Computed values

cesium dichloroiodide (CsICl$_{2}$) (P6$_{3}$/mmc) was studied in HSE06 hybrid DFT, where its cell volume (8 atoms) equals 435.4 Å³ and its volume per atom equals 54.43 Å³.

Within optB86b-vdW, Os1 Si1 Sr1 (P4/nmm) is found to have a cell volume of 135.6 Å³ and a number of atoms in the cell of 6.

Within r2SCAN meta-GGA, Ba1 O24 Sr7 Tc4 Ti4 (Pmmm) is found to have a cell volume (40 atoms) of 490.4 Å³.

Cd1 Ga1 Se2 Te2 Tl1 (C2) was studied in OFR2, where its cell volume equals 432.4 Å³ and its number of formula units Z equals 2.

Ga1 Mn2 W1 (P4/mmm) was studied in DFT (PBEsol), where its cell volume (4 atoms) equals 50.03 Å³.

nickel orthosilicate (Ni$_{2}$SiO$_{4}$) (Fd$\bar{3}$m) was studied in PET-OMat-S (machine-learned potential), where its cell volume equals 535.6 Å³ and its number of atoms in the cell equals 56.

Cd1 Te2 Zn1 (P3m1) was studied in Stillinger-Weber (force field), where its cell volume equals 124.1 Å³, its number of formula units Z equals 1 and its volume per atom equals 31.02 Å³.

Within MACE-MPA-0 (machine-learned potential), Li1 N1 O2 (Imm2) is found to have a cell volume of 85.67 Å³ and a number of formula units Z of 2.

Within r2SCAN meta-GGA, Cu2NiSi (I-4m2) is found to have a cell volume of 89.04 Å³ and a number of atoms in the cell of 8.

Cs1 Hg2 Rb1 S4 Tl2 (P2) was studied in r2SCAN+rVV10 (remark: doubtful: it relaxed to a cell whose proportions differ from the given one's by over 8%), where its cell volume equals 323.4 Å³ and its number of formula units Z equals 1.

Fe1 V1 (P4/nmm) was studied in DFT (PBEsol), where its cell volume (4 atoms) equals 46.84 Å³.

silicon disulfide (SiS$_{2}$) (Pnnm) was studied in DFT-LDA, where its cell volume (Z = 2) equals 97.67 Å³.